Calculated properties

Crystal	Symmetry	Case	Method	Result
C	Fd-3m, no. 227	carbon-germanium pair (C_i–Ge_C)	HSE06 hybrid DFT	complex binding energy (Fermi energy at the valence band edge, energy cost of separating the pair) 1.23 eV; complex binding energy (Fermi energy at mid-gap, energy cost of separating the pair) 1.38 eV; complex binding energy (neutral defects, energy cost of separating the pair) 1.38 eV
Bi(0001)/C-ended WC(0001) interface	-	-	r²SCAN+rVV10	separation work 1.64 J/m2; equilibrium wetting angle θ_eq 0 deg; equilibrium interface separation d_eq 1.76 Å
BaSnO3/SrHfO3 heterojunction (substrate: SrHfO3(001))	-	-	a dielectric-dependent hybrid+SOC	valence-band edge of the first layer above that of the second layer -0.070 eV; computed band gap of the first layer 3.259 eV; computed band gap of the second layer 6.437 eV
ZnO	-	gallium-silver pair (Ga_Zn–Ag_Zn)	r2SCAN meta-GGA	complex binding energy ((Ag_Zn-Ga_Zn)⁺ formed from Ag_Zn⁰ + Ga_Zn⁺, energy cost of separating the pair) 0.18 eV; complex binding energy ((Ag_Zn-Ga_Zn)⁰ formed from Ag_Zn⁻ + Ga_Zn⁺, energy cost of separating the pair) 0.54 eV